Computed values

compound & symmetry & functional & result \\
\hline
V2CrAl & P4/mmm & r2SCAN & wavelength of the dip in reflectivity 460 nm; reflectivity at the bottom of the spectral dip 53 % \\
orthorhombic La2NdO4PrSe3 & #38 & r2SCAN & average Bader charge of La 2.05 e; average Bader charge of Pr 2.13 e; average Bader charge of Nd 2.09 e; average Bader charge of O -1.38 e; average Bader charge of Se -0.93 e \\